Simulation summary

TaAs(001) (I41md) with an Al(111) (Fm-3m) overlayer, lattice match 2 by r²SCAN+rVV10 => shortest interatomic distance across the interface 2.67 Å
ZnGa2O4(100) (Fd-3m) with a ZrSiSe(001) (P4/nmm) overlayer by r²SCAN+rVV10 => shortest interatomic distance across the interface 2.17 Å, interfacial dipole -0.03 eV
Ba4Ta2O9(0001) (P63/m) with a Mo3Ga(111) (Pm-3n) overlayer by r²SCAN+rVV10 => shortest interatomic distance across the interface 2.08 Å
Al2O3(0001) (R-3c) with a TaO2(101) (P42/mnm) overlayer, lattice match 4 by r²SCAN+rVV10 => shortest interatomic distance across the interface 1.78 Å, interfacial dipole 1.02 eV